DFT results

DFT-HSE06 predicts that a (10-1)-oriented surface of Ca2GaRuO6 (calcium gallium ruthenium oxide) (P2_1/c, #14) (terminated by 2 O, with O beneath, from the bulk band edges) has a VBM depth below vacuum of 6.74 eV.

DFT-HSE06 gives Sr3NF3(110) (Pm-3m, #221) (terminated by half a layer of Sr2F2, with SrNF beneath, from the bulk band edges) (remark: The ionisation energy lies outside the usual range, so it may be wrong) a VBM depth below vacuum of 1.76 eV.

DFT-r2SCAN gives T2-Al2MgC2(10-11) (Al-terminated, with C beneath, from the bulk band edges) a VBM depth below vacuum of 3.66 eV.

r2SCAN+rVV10 gives the (101) surface of C12H12Dy2N2O16 (P-1) (ending in half a plane of H over O, from the bulk band edges) (remark: 4f levels left out) a VBM depth below vacuum of 7.04 eV.

DFT-r2SCAN gives HoTeO3Cl(101) (Pnma, #62) (O-terminated, with Te and Cl beneath, from the bulk band edges) (remark: 4f levels left out) a VBM depth below vacuum of 7.56 eV.

HISS predicts that a sheet of NpO2F2 (R-3m) (1 layer) has a VBM depth below vacuum of 11.00 eV.

DFT-HSE06 predicts that a (110)-oriented surface of YCu7O12 (yttrium copper oxide) (Im-3, #204) (terminated by half a layer of O, with O beneath, from the bulk band edges) has a VBM depth below vacuum of 6.92 eV.

DFT-HSE06 predicts that a (010)-oriented surface of Y2MnCrO6 (yttrium manganese chromium oxide) (P2_1/c, #14) (terminated by 2 O, with Y, pattern: 1 of 2 that end so beneath, from the bulk band edges) has a VBM depth below vacuum of 5.94 eV.